First-principles data

formula  space group  theory  result
GaAlNSb  Cc, #9  vdW-DF  cell volume (16 atoms) 313.3 Å³
Ti6IrSb  Pm-3, #200  rMS-RPBEl  cell volume (Z = 1) 133.1 Å³
ordered Ta0.5Nb0.5N  Pmm2, #25  DFT-PBEsol  cell volume (8 atoms) 85.21 Å³; volume per atom 10.65 Å³
BaCa3Te2Se2  P4/nmm  r2SCAN+rVV10  cell volume (16 atoms) 506.4 Å³
Ti2Al7  Fmmm  DFT-r2SCAN  cell volume (36 atoms) 571.9 Å³
CsBiPtO3  C2/m  DFT-r2SCAN  cell volume (24 atoms) 587.0 Å³
FrK3Br4  Cmmm, #65  r2SCAN+SOC  cell volume (16 atoms) 642.9 Å³
SrRh2B2  I4/mmm  DFT-r2SCAN  cell volume (Z = 2) 160.2 Å³